Computed values

Co(ClO2)(ClO4)Cl [P-1]
functional: r2SCAN+U
unit cell volume (Z = 2): 327.4 Å³

HfMoN2 [No. 187]
functional: rSCAN
volume of the unit cell (4 atoms): 42.80 Å³
volume per atom: 10.70 Å³

BaCuInS3 [No. 63]
functional: DFT (r2SCAN)
volume of the conventional unit cell (Z = 4): 533.0 Å³

Cu3AgCl4 [P-43m]
functional: PET-OMAD-S (machine-learned potential)
unit cell volume (8 atoms): 160.4 Å³
volume per atom: 20.05 Å³

δ-VO(PO4)
functional: DFT (r2SCAN)
unit cell volume: 715.1 Å³
number of atoms in the cell: 56

ZrVSi [P4/nmm]
functional: DFT (r2SCAN)
unit cell volume (6 atoms): 97.86 Å³

Pd5In2Al [No. 55]
functional: DFT (r2SCAN)
unit cell volume (Z = 2): 254.7 Å³
volume per atom: 15.92 Å³

Zr2GeSiO8 [I-4]
functional: MACE-MPA-0 (machine-learned potential)
unit cell volume (24 atoms): 253.9 Å³

ZrPtZn2 [No. 216]
functional: DFT (r2SCAN)
cell volume V (16 atoms): 258.4 Å³

MoPdZn2 [No. 123]
functional: DFT (PBEsol)
unit cell volume: 56.14 Å³
number of atoms in the cell: 4
volume per atom: 14.04 Å³

Ca2NiS [No. 63]
functional: DFT (r2SCAN)
conventional cell volume (Z = 4): 369.1 Å³

Mg2PtCu3 [No. 166]
functional: DFT (r2SCAN)
unit cell volume (hexagonal axes): 263.7 Å³
number of formula units Z: 3
volume per atom: 14.65 Å³